Formula, Symmetry, Case, Method, Result
zinc-blende BeSe, F-43m, at 300 K, DFT-r2SCAN, force from third-order IFCs as % of that from second-order IFCs at classical thermal displacements 16; four-phonon percentage of the total scattering rate of heat-carrying phonons 8; percent of lattice heat conduction due to interband phonon tunneling 0.00
MgZn2F6, P-31m, at 600 K, DFT-r2SCAN, force from third-order IFCs as % of that from second-order IFCs at classical thermal displacements 29; four-phonon percentage of the total scattering rate of heat-carrying phonons 13; percent of lattice heat conduction due to interband phonon tunneling 21
triclinic PbBa₂O₃, P1̄, 300 K, DFT-r2SCAN, force from third-order IFCs as % of that from second-order IFCs at classical thermal displacements 20; four-phonon percentage of the total scattering rate of heat-carrying phonons 6; percent of lattice heat conduction due to interband phonon tunneling 13
trigonal Mn₃B₇O₁₃F boracite, -, 600 K, r²SCAN+U, force from third-order IFCs as % of that from second-order IFCs at classical thermal displacements 15; four-phonon percentage of the total scattering rate of heat-carrying phonons 10; percent of lattice heat conduction due to interband phonon tunneling 22
monoclinic Fe₃B₇O₁₄, Cc, 600 K, r²SCAN+U, force from third-order IFCs as % of that from second-order IFCs at classical thermal displacements 15; four-phonon percentage of the total scattering rate of heat-carrying phonons 5; percent of lattice heat conduction due to interband phonon tunneling 19
tetragonal Ga₂MnS₄, P4̄2m, 300 K, DFT-r2SCAN, force from third-order IFCs as % of that from second-order IFCs at classical thermal displacements 18; four-phonon percentage of the total scattering rate of heat-carrying phonons 9; percent of lattice heat conduction due to interband phonon tunneling 1
cubic NaBrO₃, P2₁3, 300 K, DFT-r2SCAN, force from third-order IFCs as % of that from second-order IFCs at classical thermal displacements 18; four-phonon percentage of the total scattering rate of heat-carrying phonons 13; percent of lattice heat conduction due to interband phonon tunneling 22
cubic GaCo₄CuSe₈, F4̄3m, 600 K, DFT-r2SCAN, force from third-order IFCs as % of that from second-order IFCs at classical thermal displacements 21; four-phonon percentage of the total scattering rate of heat-carrying phonons 7; percent of lattice heat conduction due to interband phonon tunneling 5
KMgSb, P4/nmm, at 300 K, r²SCAN+rVV10, force from third-order IFCs as % of that from second-order IFCs at classical thermal displacements 20; four-phonon percentage of the total scattering rate of heat-carrying phonons 10; percent of lattice heat conduction due to interband phonon tunneling 2
Ni3PtO2(BO3)2, C2/m, at 600 K, r²SCAN+U, force from third-order IFCs as % of that from second-order IFCs at classical thermal displacements 18; four-phonon percentage of the total scattering rate of heat-carrying phonons 9; percent of lattice heat conduction due to interband phonon tunneling 3
rhombohedral Al₂S₃, R3̄c, 600 K, DFT-r2SCAN, force from third-order IFCs as % of that from second-order IFCs at classical thermal displacements 21; four-phonon percentage of the total scattering rate of heat-carrying phonons 10; percent of lattice heat conduction due to interband phonon tunneling 13
orthorhombic Ho₂S₃, Pnma, 600 K, DFT-r2SCAN, force from third-order IFCs as % of that from second-order IFCs at classical thermal displacements 21; four-phonon percentage of the total scattering rate of heat-carrying phonons 10; percent of lattice heat conduction due to interband phonon tunneling 15
hexagonal In₂MgP₂, P6₃/mmc, 300 K, DFT-r2SCAN, force from third-order IFCs as % of that from second-order IFCs at classical thermal displacements 21; four-phonon percentage of the total scattering rate of heat-carrying phonons 9; percent of lattice heat conduction due to interband phonon tunneling 8
Cu3Cr8SnS16, R3m, at 300 K, DFT-r2SCAN, force from third-order IFCs as % of that from second-order IFCs at classical thermal displacements 17; four-phonon percentage of the total scattering rate of heat-carrying phonons 5; percent of lattice heat conduction due to interband phonon tunneling 3
α-Cu₂As₂O₇, -, 300 K, DFT-r2SCAN, force from third-order IFCs as % of that from second-order IFCs at classical thermal displacements 16
monoclinic SrN, C2/m, 300 K, DFT-r2SCAN, force from third-order IFCs as % of that from second-order IFCs at classical thermal displacements 21; percent of lattice heat conduction due to interband phonon tunneling 4